NbW2 (space group P-3m1) by MACE-MPA-0 (machine-learned potential) => average volume per atom 17 Å^3/atom